Simulation summary

Within DFT (PBE), orthorhombic La-Mn-Pd compound LaMnPd (#62) (remark: another spin order may be lower) is found to have a total spin moment of 4.00 μB per formula unit.
Within DFT (PBEsol), rhombohedral yttrium indium nickel oxide YInNi₂O₆ (#146) (remark: another spin order may be lower) is found to have a magnetic moment of 0.91 μB/formula unit.
trigonal C6 Si5 V1 (#156) was studied in PBEsol+SOC (remark: another spin order may be lower), where its magnetic moment equals 0.74 μB per formula unit.
Within r²SCAN+rVV10, monoclinic Ca1 Fe1 O1 Te1 (#11) is found to have a total magnetic moment of 0.00 μB per formula unit.
monoclinic Ca4 Ge3 Si1 (#6) was studied in r2SCAN meta-GGA, where its net moment per formula unit equals 0.00 μB.
rock-salt vanadium nitride was studied in DFT (PBE), where its total magnetic moment equals 0.00 μB per formula unit.
tetragonal copper aluminum ditelluride (CuAlTe₂) (#122) was studied in r²SCAN+rVV10, where its magnetic moment equals 0.00 μB per formula unit.
Within r2SCAN meta-GGA, cubic Mn-Fe compound Mn₇Fe (#229) is found to have a total spin moment per formula unit of 4.90 μB.
ZrCo2Ge (Immm) was studied in DFT (PBEsol) (remark: another spin order may be lower), where its magnetic moment equals 1.99 μB/formula unit.
FeRhSi2 (P4/mmm) was studied in DFT (PBEsol) (remark: another spin order may be lower), where its magnetic moment equals 0.71 μB/formula unit.
Within r2SCAN meta-GGA, tetragonal Ge1 O8 Zr3 (#121) is found to have a total spin moment of 0.00 μB per formula unit.
monoclinic N8 Si5 Sr2 (#9) was studied in r²SCAN+rVV10, where its net moment equals 0.00 μB/formula unit.
Within r2SCAN meta-GGA, LaCrOS2 (Pnma) is found to have a net magnetic moment of 3.0 μB per formula unit.
Within r2SCAN meta-GGA, orthorhombic manganese tin sulfide Mn₂SnS₄ (#65) is found to have a magnetic moment of 0.00 μB/formula unit.
Within r2SCAN meta-GGA, rhombohedral Br1 F5 Pb3 (#160) is found to have a total magnetic moment of 0.00 μB per formula unit.
CaRuO3 (R-3c) was studied in HSE12 (remark: doubtful), where its magnetic moment equals 2.0 μB/formula unit.
orthorhombic yttrium chromium boride YCrB₄ (#65) was studied in r2SCAN meta-GGA, where its net moment per formula unit equals 0.00 μB.
orthorhombic Br2 Se2 Zn3 (#26) was studied in HSE06+D3, where its total magnetic moment equals 0.00 μB per formula unit.
orthorhombic tantalum nitride Ta₃N₄ (#65) was studied in r2SCAN meta-GGA, where its magnetic moment per formula unit equals 0.00 μB.
Within r2SCAN meta-GGA, Na2W2O7 (Ima2) is found to have a magnetic moment per formula unit of 0.00 μB.
Within r2SCAN meta-GGA, monoclinic sodium lutetium sulfide NaLu₅S₈ (#10) is found to have a total magnetic moment per formula unit of 0.00 μB.
Within LDA+SOC, tetragonal Li-Mn-Pt-Sn compound LiMnPt₂Sn₂ (#115) (remark: another spin order may be lower) is found to have a magnetic moment of 3.49 μB per formula unit.
trigonal chromium indium chloride Cr₂InCl₆ (#162) was studied in DFT-LDA (remark: another spin order may be lower), where its net moment per formula unit equals 7.00 μB.
Within DFT (PBEsol), CoRh3Fe2Ga2 (Fmmm) (remark: another spin order may be lower) is found to have a net magnetic moment of 8.50 μB/formula unit.